First-principles data

Q: What does r²SCAN give for Cr2InO8Rb (No. 12)?
A: The unit-cell volume (24 atoms) is 406.6 Å³.

Task: estimate the r²SCAN result for Al3Cu2NiScTi2 (No. 38).
Answer: cell volume 270.4 Å³ and number of atoms in the cell 18